r2SCAN+rVV10 predicts that BaErCuSe3 in Cmcm has a unit cell volume of 600.7 Å³, a number of formula units Z of 4 and a volume per atom of 25.03 Å³.

GGA-PBEsol predicts that AlZn₃Ag₃ in P6₃/m, #176 has a cell volume (Z = 2) of 212.9 Å³.

r²SCAN predicts that GaZn₆Ru₂ in C2/m, #12 has a unit cell volume of 247.5 Å³ and a number of atoms in the cell of 18.

r2SCAN+U predicts that Cu₆NaO₈ in Fm-3m, #225 has a unit cell volume (Z = 4) of 741.6 Å³.

GGA-PBE gives La₂NiMnO₆ (lanthanum nickel manganite) in P2₁/c, #14 a cell volume of 237.0 Å³ and a number of atoms in the cell of 20.

GFN1-xTB (tight binding) gives β-gallium nitride a unit-cell volume (Z = 4) of 103.3 Å³.

LDA gives AgCu₂Sb in P4/mmm, #123 a unit cell volume (Z = 1) of 61.16 Å³.

SevenNet-0 (machine-learned potential) gives Zn₂Cs₂SbP in P-6m2, #187 a conventional cell volume of 199.5 Å³, a number of atoms in the cell of 6 and a volume per atom of 33.25 Å³.

HSE06 predicts that BiPbAu in F-43m, #216 has a volume of the conventional unit cell of 342.2 Å³, a number of formula units Z of 4 and a volume per atom of 28.52 Å³.

PET-OMat-S (machine-learned potential) gives wurtzite cadmium sulfide a unit cell volume (Z = 2) of 104.7 Å³ and a volume per atom of 26.17 Å³.

PBEsol+D3 gives CaCdSn2O6 in R3 a cell volume V (hexagonal axes) of 390.0 Å³, a number of formula units Z of 3 and a volume per atom of 13.00 Å³.

r²SCAN predicts that NiSbO₄ in I4₁md, #109 has a conventional cell volume of 251.9 Å³, a number of formula units Z of 4 and a volume per atom of 10.50 Å³.